SiP2O7 (10-10) surface (#176), top layer 2 O (out of P2O3), then P2O (out of P2O3) and 2 O; DFT (r2SCAN); γ_surf: 1.0 J/m²
Fe4Pt (110) surface (#87), 13.8 Å thin film; MACE-MPA-0 (machine-learned potential); γ_surf: 2.4 J/m²
CsHgTeO3 (R-3m), (01-12) surface; DFT (r2SCAN); γ_surf: 0.2 J/m²
Be2GeS4 (112) surface (#82); r²SCAN+rVV10; γ_surf: 0.8 J/m²
Al2(SeO3)3 (11-22) surface (#176), top layer O (out of SeO), then 2 O (out of 3 O), SeO, 2 Al (out of Al2SeO), SeO (out of Al2SeO), O (out of 3 O), Se (out of SeO) and 3 O; DFT (r2SCAN); γ_surf: 0.4 J/m²
Cs3ReO4 (101) surface (#121); r²SCAN+rVV10 (remark: may be polar); γ_surf: 0.5 J/m²
BiRhGeO6 (0001) surface (#163), top layer a half-occupied layer of Bi, then 3 O; DFT (r2SCAN); γ_surf: 0.6 J/m²
CuMg3AlTe5 (3-10) surface (#1); r²SCAN+rVV10; γ_surf: 0.5 J/m²